Computed values

- monoclinic strontium bromoiodide (C2/m): r2SCAN+rVV10 CB effective mass mn* within the layers 0.60 m₀, density of states effective mass for electrons 1.5 m₀, NC (300 K) 4.8e+19 cm^-3, splitting between the lowest and second-lowest conduction bands 0.15 eV, hole eff. mass 1.4 m₀, intralayer hole effective mass 2.4 m₀
- Hf2AsP (P63/mmc): r²SCAN barycentre of the filled part of the P 3p band referenced to the Fermi energy -4.65 eV